Computed values

We ran r²SCAN on Hf5Co4 (C2/m) and found that its ρλ along the worst axis is 20.7 ×10⁻¹⁶ Ω m².

We ran r²SCAN on Hf₅RuZn₄ (P4/mmm) and found that its ρλ along the worst axis is 39.4 ×10⁻¹⁶ Ω m².

When V₂Rh₃Ir₃ (Pmmm) is calculated with r²SCAN, the ρλ along the worst axis is 11.6 ×10⁻¹⁶ Ω m².

We ran r²SCAN on PtInSi (P4/nmm) and found that its ρλ along the worst axis is 20.7 ×10⁻¹⁶ Ω m².

When CaPtAl₆ (P4/mmm) is calculated with r²SCAN, the ρλ along the worst axis is 19.2 ×10⁻¹⁶ Ω m².

We ran r²SCAN on Ti6TaNb2 (Ibam) and found that its ρλ along the worst axis is 22.3 ×10⁻¹⁶ Ω m².

When Ba₅Ga₅Sb (P6̄m2) is calculated with r²SCAN, the ρλ along the worst axis is 102 ×10⁻¹⁶ Ω m².

We ran r²SCAN on Pd₄AuS (C2/c) and found that its ρλ along the worst axis is 16.7 ×10⁻¹⁶ Ω m².

We ran r²SCAN on La₂Cu₂Si (Cmmm) and found that its ρλ along the worst axis is 21.6 ×10⁻¹⁶ Ω m².

When La3MnCo8 (R3m) is calculated with r²SCAN, the ρλ along the worst axis is 62.6 ×10⁻¹⁶ Ω m².

When Hf₆CoP₂ (P6̄2m) is calculated with r²SCAN, the ρλ along the worst axis is 40.1 ×10⁻¹⁶ Ω m².

When Cu₂Zn₆Al (C2/m) is calculated with r²SCAN, the ρλ along the worst axis is 10.6 ×10⁻¹⁶ Ω m².

When Pd₄AgAu₄ (I4/mmm) is calculated with r²SCAN, the ρλ along the worst axis is 11.6 ×10⁻¹⁶ Ω m².

We ran r²SCAN on Ag₈ZnAl₂ (C2/m) and found that its ρλ along the worst axis is 13.4 ×10⁻¹⁶ Ω m².

When NiPdPtZn (I4̄m2) is calculated with r²SCAN, the ρλ along the worst axis is 11.3 ×10⁻¹⁶ Ω m² and the spin polarization of the current is 62 %.

When FeIr₂Pt (P2/m) is calculated with r²SCAN, the ρλ along the worst axis is 14.1 ×10⁻¹⁶ Ω m².

When Sr₈Sb₅S (I4̄) is calculated with r2SCAN+rVV10, the ρλ along the worst axis is 59.5 ×10⁻¹⁶ Ω m².

When Au₃Sn₂Bi₂ (C2/m) is calculated with r2SCAN+rVV10, the ρλ along the worst axis is 24.2 ×10⁻¹⁶ Ω m².

When Ca₂MgZnBi₄ (I4̄m2) is calculated with r2SCAN+rVV10, the ρλ along the worst axis is 191 ×10⁻¹⁶ Ω m².

When tantalum disulfide (R3̄m) is calculated with r2SCAN+rVV10, the ρλ along the worst axis is 151 ×10⁻¹⁶ Ω m².

When Cr₅Pt₃ (Cmmm) is calculated with r²SCAN, the ρλ along the worst axis is 14.5 ×10⁻¹⁶ Ω m² and the spin polarization of the current is 8 %.

When Zr3PdZn2 (P4mm) is calculated with r²SCAN, the ρλ along the worst axis is 35.0 ×10⁻¹⁶ Ω m².

When Zr₂Cu₂Ga (P4/mbm) is calculated with r²SCAN, the ρλ along the worst axis is 28.7 ×10⁻¹⁶ Ω m².

We ran r2SCAN+rVV10 on La₄RhSe₂S (P2/m) and found that its ρλ along the worst axis is 40.0 ×10⁻¹⁶ Ω m².

When Pt₃Al (I4/mcm) is calculated with r²SCAN, the ρλ along the worst axis is 15.3 ×10⁻¹⁶ Ω m².

We ran r²SCAN on Mg₂Pd₄SnBi (R3̄m) and found that its ρλ along the worst axis is 12.4 ×10⁻¹⁶ Ω m².

When La₆Sb₅Te (C2/m) is calculated with r2SCAN+rVV10, the ρλ along the worst axis is 47.4 ×10⁻¹⁶ Ω m².

When La₈As₃PSe₄ (R3̄m) is calculated with r2SCAN+rVV10, the ρλ along the worst axis is 23.0 ×10⁻¹⁶ Ω m².

When Mg₆RhIr (Pmm2) is calculated with r²SCAN, the ρλ along the worst axis is 18.3 ×10⁻¹⁶ Ω m².

We ran r²SCAN on LaPd₁₀Pt₂ (Fmmm) and found that its ρλ along the worst axis is 17.3 ×10⁻¹⁶ Ω m².

We ran r2SCAN+rVV10 on Sc6Bi3Sb2Te (C2/m) and found that its ρλ along the worst axis is 36.9 ×10⁻¹⁶ Ω m².

We ran r²SCAN on YTi₂Pt₂In₃ (Amm2) and found that its ρλ along the worst axis is 53.8 ×10⁻¹⁶ Ω m².